orthorhombic Pt2Hf [Cmcm] by GGA-PBEsol → unit cell volume (12 atoms) 200.6 Å³
orthorhombic NH5VO6P [Pca2_1] by r2SCAN+rVV10 → volume of the conventional unit cell 529.8 Å³, number of atoms in the cell 56
monoclinic FeMnF5 [P2_1/c] by r2SCAN+U → conventional cell volume (28 atoms) 360.4 Å³, volume per atom 12.87 Å³
V3Ga2N2 [P-6m2] by r²SCAN → unit cell volume (Z = 1) 80.15 Å³
monoclinic NbSnSrN3 [P2_1/m] by r²SCAN → volume of the unit cell (12 atoms) 196.7 Å³
oP10-iron tetraboride by MACE-MPA-0 (machine-learned potential) → volume of the unit cell 70.39 Å³, number of atoms in the cell 10
orthorhombic ordered MoAs0.5P0.5 [Pmc2_1] by MACE-MPA-0 (machine-learned potential) → unit cell volume (8 atoms) 122.8 Å³
tetragonal In2Ni4Sr [I4/mcm] by GGA-PBEsol → cell volume V 474.6 Å³, number of formula units Z 4
IrAu7 [Fm-3m] by vdW-DF2 → cell volume 641.2 Å³, number of atoms in the cell 32
rhombohedral CoIr2FeTi4 [R-3m] by MACE-MPA-0 (machine-learned potential) → cell volume V (hexagonal axes, 24 atoms) 343.5 Å³, volume per atom 14.31 Å³
triclinic BiFeO5As [P-1] by r2SCAN+U → unit cell volume (Z = 2) 216.8 Å³
rhombohedral silver gallium sulfide (AgGaS2) [R-3m] by r²SCAN → volume of the unit cell (hexagonal axes) 244.7 Å³, number of formula units Z 3
wurtzite gallium phosphide [P6_3mc] by GGA-PBE → conventional cell volume (Z = 2) 85.18 Å³, volume per atom 21.29 Å³
rhombohedral barium orthovanadate (Ba3V2O8) [R-3m] by r2SCAN+D4 → conventional cell volume (hexagonal axes, Z = 3) 614.2 Å³
orthorhombic VTiGe2 [Pmm2] by GGA-PBEsol → cell volume V (Z = 1) 59.29 Å³
tetragonal Zn2Tc3W7Hf4 [P4/mmm] by r²SCAN → volume of the conventional unit cell (Z = 1) 265.6 Å³
hexagonal SnFeNa [P6_3/mmc] by SevenNet-0 (machine-learned potential) (remark: not the ground state) → unit-cell volume (Z = 2) 121.0 Å³
monoclinic distrontium iridium tetroxide (Sr2IrO4) [P2/m] by HSE → unit cell volume 117.1 Å³, number of formula units Z 1, volume per atom 16.73 Å³
spinel manganese gallate by BEEF-vdW (remark: not the ground state) → unit cell volume 630.8 Å³, number of atoms in the cell 56
TaON [Pca21] by HSE → unit cell volume 124.0 Å³, number of atoms in the cell 12
rhombohedral InZnAuBa [R3m] by GGA-PBEsol → unit cell volume (hexagonal axes, 12 atoms) 322.2 Å³
tetragonal AlCuLi2As2 [P-4m2] by r²SCAN → unit cell volume (Z = 1) 99.18 Å³, volume per atom 16.53 Å³
cubic TaAlCaSrO6 [F-43m] by r2SCAN+D3(BJ) → unit cell volume (40 atoms) 457.7 Å³, volume per atom 11.44 Å³
Ta4SbSe2 [I4/mmm] by r2SCAN+D4 → unit-cell volume (Z = 2) 274.3 Å³, volume per atom 19.59 Å³